DFT results

Compound & Symmetry & Case & Method & Remark & Result & experiment \\
\hline
orthorhombic CuRh$_{2}$V & Ama2 & - & PET-OMat-S (machine-learned potential) & - & lowest ω$_{opt}$(Γ) (< 0 if imaginary) 76.03 1/cm & - \\
eulytite (bismuth orthosilicate) & - & - & r2SCAN & - & Kurtz–Perry effective second-harmonic generation coefficient d$_{KP}$ 1.10 pm/V; max. d$_{SHG}$ (all polarizations parallel) 1.51 pm/V; refractive index (RI) 1.985; Miller's delta 0.044 pm/V & refractive index = 2.05 (eulytine, at 589 nm) \\
orthorhombic potassium monoferrite (KFeO$_{2}$) & Pbca & - & r2SCAN+U & - & magnetization M 0.0 μB per atom & - \\
monoclinic Ag$_{8}$Al$_{4}$Y & C2/m & - & mBEEF & - & density of electronic states g(E) within roughly 0.4 eV on either side of the Fermi level 0.327 states/eV per atom & - \\
PdAg5 & Cmmm & +0.8% biaxial strain in the (100) plane & r2SCAN+D3(BJ)-ATM & - & volume 17 A^3/atom & - \\
tetragonal CuFeNiPt & I$\bar{4}$m2 & - & r2SCAN & - & plasma frequency 6.07 eV; rms Fermi velocity ⟨v_F²⟩^(1/2) 6.36 ×10⁵ m/s; ρ$_{0}$ × λ 9.72 ×10⁻¹⁶ Ω m²; lowest plasma frequency ω$_{p}$ 5.64 eV; maximum plasma energy ħω_p 6.84 eV; ρλ product along the best axis 7.21 ×10⁻¹⁶ Ω m² & - \\
orthorhombic AuBa$_{2}$S$_{5}$Zr & Cmc2$_{1}$ & - & r2SCAN+rVV10 & - & electric field gradient V$_{zz}$ at Zr -2.99 ×10²¹ V/m²; electric field gradient asymmetry η at the zirconium nucleus 0.73; Zr quadrupolar coupling magnitude 12.7 MHz; highest Zr NQR frequency 3.51 MHz & - \\
RaHAt & P4/nmm & - & r2SCAN+rVV10 & - & electric field gradient V$_{zz}$ at Ra 11.2 ×10²¹ V/m²; electric field gradient asymmetry η at the radium nucleus 0.00; electric field gradient V$_{zz}$ at H -0.061 ×10²¹ V/m²; electric field gradient asymmetry η at the hydrogen nucleus 0.00; H quadrupolar coupling magnitude 0.0042 MHz; highest H NQR frequency 0.0032 MHz & - \\
cubic calcium difluoride (CaF$_{2}$) & Fm$\bar{3}$m & (110) facet, terminated by a half layer of CaF$_{2}$ over CaF$_{2}$ & r2SCAN & - & outward relaxation of surface Ca atoms relative to the slab center -0.22 Å; outward relaxation of surface F atoms relative to the slab center -0.04 Å & - \\
hexagonal Al$_{3}$Sc$_{5}$Y & P6$_{3}$/mcm & - & r2SCAN & - & volume dependence of the magnetic moment, ∂ln m/∂ln V 1.50; bulk modulus of elasticity 68.4 GPa & - \\
amorphous B32Ti30Ta23W15 & - & - & r2SCAN & a learned potential made the glass; not converged & Seebeck coefficient at 300 K 0.5 uV/K & - \\
Pm$\bar{3}$m TbZn(111)/Fm$\bar{3}$m SrCl$_{2}$(111) & - & - & r2SCAN+rVV10 with HSE06 band edges & this method failed a lab check: a barrier's change between two metals on one substrate; 4f levels left out & electron Schottky barrier 1.40 eV; hole Schottky barrier 5.25 eV & - \\